DFT results

MgLa2Al (space group P4/mmm)
functional: mBEEF
unit cell volume: 115.1 Å³
number of formula units Z: 1
volume per atom: 28.78 Å³

MgNaAgSnS4 (space group I-4)
functional: vdW-DF-cx
unit cell volume (16 atoms): 401.9 Å³
volume per atom: 25.12 Å³